Computed values

We ran linear response in r2SCAN on Zr5O2N5 (C2/m) and found that its electron-phonon coupling λ is 0.41.
We ran r²SCAN on Sc₄SbSe₂S (P2/m) and found that its energy of formation is -1.67 eV/atom.